DFT results

KSbO2 (space group C2/c, #15) by r2SCAN+rVV10 → cell volume 289.4 Å³, number of formula units Z 4
AlInGa2P3As (space group Pm) by revPBE+D3(BJ) → cell volume 173.9 Å³, number of formula units Z 1
NaCd2GaSe4 (space group Pmn2_1, #31) by MACE-MPA-0+D3(BJ) (machine-learned potential) → cell volume 445.5 Å³, number of formula units Z 2
lithium hydroxide (LiOH) (space group P4/nmm, #129) by PET-OMATPES (a learned potential that was trained on r2SCAN), at its own relaxed structure and not DFT's → cell volume (6 atoms) 50.82 Å³, volume per atom 8.470 Å³
Tb2ThAl6 (space group P-3m1, #164) by DFT (r2SCAN) → cell volume 372.6 Å³, number of formula units Z 2
antifluorite magnesium plumbide by DFT (PBE) → cell volume (12 atoms) 330.6 Å³
Ba2PtHgN (space group P4/mmm, #123) by DFT (PBEsol) → cell volume 127.4 Å³, number of atoms in the cell 5, volume per atom 25.48 Å³
Al2Cu (space group I4_1/amd, #141) by DFT (PBEsol) → cell volume (Z = 4) 177.3 Å³
lead hafnate (PbHfO3) (space group Cmcm, #63) by r2SCAN+rVV10 → cell volume 279.6 Å³, number of formula units Z 4
TaTiCN (space group R3m, #160) by DFT (PBEsol) → cell volume (hexagonal axes, 12 atoms) 122.5 Å³, volume per atom 10.21 Å³
BaAuSi2P3 (space group P2_1/m, #11) by hybrid DFT (HSE06) → cell volume 329.3 Å³, number of atoms in the cell 14, volume per atom 23.52 Å³
Zr2Fe3Ni (space group P6_3/mmc, #194) by DFT (r2SCAN) → cell volume (Z = 2) 174.7 Å³